Computed values

Calculations on MnPtNi4 (P2/m) with DFT-PBEsol yield a unit cell volume (Z = 1) of 69.33 Å³.
Calculations on Cs2MgSnS4 (I-42m) with PBE0-1/3 yield a unit cell volume of 482.2 Å³ and a number of atoms in the cell of 16.
Calculations on WRh3 (P6_3/mmc) with DFT-PBEsol yield a unit cell volume of 110.9 Å³ and a number of formula units Z of 2.
Calculations on YbCo2Ga2 (I4/mmm) with MACE-MPA-0 (machine-learned potential) yield a unit cell volume of 164.0 Å³ and a number of atoms in the cell of 10.
With DFT (LDA), we obtain for TiWC2 (R-3m) a unit cell volume (hexagonal axes) of 117.9 Å³ and a number of atoms in the cell of 12.
With DFT-r2SCAN, we obtain for Na3VO4 (I-42m) a unit cell volume (Z = 2) of 235.5 Å³.
Calculations on KAl(BH4)4 (Fddd) with DFT-r2SCAN yield a unit cell volume of 1730 Å³ and a number of formula units Z of 8.
With DFT-r2SCAN, we obtain for Ce2Sc2Si2C (I4/mmm) a unit cell volume (Z = 2) of 310.1 Å³.